DFT results

1. orthorhombic C1 N1 Ru1 W1 in Pmn2_1, orthorhombic: PET-OMAD-S (machine-learned potential) lowest zone-center optical phonon frequency (negative if imaginary) 128.1 1/cm
2. triclinic silver dimolybdate, p-type conduction: r2SCAN + SOC S at carrier concentration 1e+18 cm⁻³ and T = 300 K 662 μV/K, S at carrier concentration 1e+19 cm⁻³ and T = 300 K 464 μV/K, S at carrier concentration 1e+20 cm⁻³ and T = 300 K 270 μV/K, S at carrier concentration 1e+21 cm⁻³ and T = 300 K 104 μV/K
3. tetragonal In2 Sc1 Y2 in P4/mbm, tetragonal: r²SCAN yttrium 4d occupation number per atom 2.0, mean energy of the filled yttrium 4d states measured from the Fermi level -1.26 eV, scandium 3d occupation number per atom 1.5, mean energy of the filled scandium 3d states measured from the Fermi level -0.85 eV, indium 5s occupation number per atom 1.2, mean energy of the filled indium 5s states measured from the Fermi level -5.57 eV
4. orthorhombic Ni2 O5 S7 Ta4 in Amm2, orthorhombic: r²SCAN crystallographic density Dx 5.682 g/cc, mean nearest-neighbor separation 2.011 Å, lattice parameter a 9.886 Å, lattice parameter b 7.897 Å, c 8.577 Å, mean O–neighbor distance (3 nearest neighbors) 2.163 Å
5. Sr2Zr3O8 in C2/m: r²SCAN magnetization M 0.0 μB/atom
6. monoclinic Sb1 Sc1 Se3 in P2_1/m, monoclinic: r2SCAN+rVV10 and r2SCAN frequency of the most intense IR-active phonon 189 1/cm, intensity of the strongest infrared line 594 km/mol, infrared intensity sum 1955 km/mol, ωLO,max 285 1/cm
7. tetragonal N1 Sc1 Y2 Zn1 in P4/mmm, tetragonal: r²SCAN electric field gradient (EFG) Vzz at yttrium nuclei -11.6 ×10²¹ V/m², ηQ(Y) 0.03, electric field gradient (EFG) Vzz at scandium nuclei -10.3 ×10²¹ V/m², ηQ(Sc) 0.00, magnitude of e²qQ/h at the Sc site 54.9 MHz, highest-frequency Sc NQR line 11.8 MHz
8. hexagonal NbAu2(10-10) on a hexagonal Ti2AlC(0001) substrate: r2SCAN+rVV10 W_sep 4.61 J/m^2, minimum interfacial distance 2.62 Å, Φ(film) − Φ(substrate) 0.716 eV